Computed values

At the SOGGA level, Fe2Ga [I4/mcm, No. 140] shows a total spin moment of 4.56 μB/formula unit.

According to r²SCAN, SrCa2Ti2O7 [Cmc21, No. 36] has a total magnetic moment of 0.00 μB/formula unit.

According to r2SCAN0, rock-salt NaBr [Fm-3m, No. 225] has a total magnetic moment of 0.00 μB/formula unit.

According to r²SCAN, Al4SnO7 [Pmn21, No. 31] has a total magnetic moment per formula unit of 0.00 μB.

According to GGA-PBE, Nb2IrB2 [Cmmm] has a magnetic moment of 0.00 μB per formula unit.

According to rVV10, L12 Ni3Pd [Pm-3m, No. 221] has a magnetic moment of 2.41 μB/formula unit.

According to r²SCAN, SrAu2Zn4 [Pnma, No. 62] has a magnetic moment per formula unit of 0.00 μB.

According to r²SCAN, Rh2Ir [P63/mmc, No. 194] has a magnetic moment per formula unit of 0.00 μB.